DFT results

[r2SCAN+rVV10] C8H6N2O (P21/c, no. 14): volume of the conventional unit cell = 635.1 Å³, number of atoms in the cell = 68
[MACE-MPA-0 (machine-learned potential)] AsLi2Tl (Fm-3m, no. 225): unit cell volume (16 atoms) = 307.8 Å³
[r2SCAN] CuFeNi (Imm2, no. 44): unit cell volume (Z = 2) = 67.62 Å³, volume per atom = 11.27 Å³
[r2SCAN] MgO6RhSr2 (I4/m, no. 87) (remark: not the ground state): cell volume = 243.1 Å³, number of formula units Z = 2
[PET-MAD-S 1.6 (machine-learned potential)] PtSiTi (F-43m, no. 216): volume of the unit cell (Z = 4) = 201.8 Å³
[MACE-MPA-0 (machine-learned potential)] Al8HgPt3 (Pm-3m, no. 221): unit-cell volume (Z = 1) = 217.1 Å³
[SevenNet-0 (machine-learned potential)] CGeSn2 (P-4m2, no. 115) (remark: doubtful: it relaxed to a cell whose proportions differ from the given one's by over 8%): unit cell volume = 88.15 Å³, number of atoms in the cell = 4
[SevenNet-l3i5 (machine-learned potential)] Sr2HfPtO6 (C2/m): cell volume V (20 atoms) = 265.2 Å³
[r2SCAN] Be3In2O4 (Pca21, no. 29): unit cell volume (Z = 8) = 774.0 Å³
[r2SCAN] ordered Y2S0.5Se2.5 (C2/m, no. 12): volume of the unit cell (20 atoms) = 565.8 Å³, volume per atom = 28.29 Å³
[r2SCAN] AlMnSi2 (Cmcm, no. 63): unit cell volume (32 atoms) = 492.5 Å³
[r2SCAN+U+rVV10] C6H12CaCoO12 (C2/c, no. 15): cell volume V (128 atoms) = 1139 Å³
[PBE+D3(BJ)] AlB5N6 (P-6m2, no. 187): cell volume V = 118.1 Å³, number of formula units Z = 1, volume per atom = 9.842 Å³
[r2SCAN+U] Ag5Co3F12 (P-62m): cell volume V (20 atoms) = 267.0 Å³
[PBEsol] FeGaSi2 (Cmcm, no. 63): unit-cell volume (Z = 4) = 210.1 Å³, volume per atom = 13.13 Å³
[HSE06+D3(BJ)] C2CdN2Se2 (P21/c): unit cell volume (Z = 2) = 276.2 Å³
[r2SCAN] AgAlAu4Mg2 (R-3m, no. 166): cell volume V (hexagonal axes, 24 atoms) = 408.7 Å³, volume per atom = 17.03 Å³
[PBEsol] Cs4CuO2RbSe (P4/mmm, no. 123): unit cell volume (9 atoms) = 305.1 Å³, volume per atom = 33.90 Å³
[r2SCAN+rVV10] Hf3P2S3 (Cmcm): cell volume V (32 atoms) = 737.9 Å³, volume per atom = 23.06 Å³
[B3LYP] diamond-cubic Ge (Fd-3m): conventional cell volume (8 atoms) = 191.9 Å³
[PBEsol] MgCd2Hg2S5 (C2/m): unit cell volume (20 atoms) = 393.6 Å³, volume per atom = 19.68 Å³
[PET-MAD-S 1.6 (machine-learned potential)] Nb2GeSe (Imm2): unit-cell volume (Z = 2) = 141.3 Å³
[r2SCAN+rVV10] PtICl3 (C2/m): unit cell volume = 499.4 Å³, number of atoms in the cell = 20, volume per atom = 24.97 Å³
[PBE] NaAuI4 (F222): conventional cell volume (Z = 12) = 7253 Å³
[r2SCAN] Ag2CuO4P (P1, no. 1): volume of the conventional unit cell (8 atoms) = 101.8 Å³
[PBE+U] Co3Ir4O12Sr (Im-3, no. 204): volume of the conventional unit cell = 440.0 Å³, number of formula units Z = 2, volume per atom = 11.00 Å³
[r2SCAN] MgSnF6 (magnesium hexafluorostannate) (Fm-3m, no. 225): unit cell volume = 489.0 Å³, number of formula units Z = 4
[rev-vdW-DF2] Ba2O11Te2V2 (P21/m, no. 11): unit-cell volume = 549.8 Å³, number of atoms in the cell = 34
[r2SCAN+rVV10] Au2Ga2Sn (P-3m1): conventional cell volume = 102.9 Å³, number of formula units Z = 1
[AM05] HfNbSn (Fmm2, no. 42): unit cell volume (Z = 4) = 237.8 Å³
[SevenNet-l3i5+D3(BJ) (machine-learned potential)] CuOSSc (P4/nmm, no. 129): unit-cell volume = 106.2 Å³, number of atoms in the cell = 8
[PBE] ScPt2Al (Fm-3m): cell volume = 261.3 Å³, number of formula units Z = 4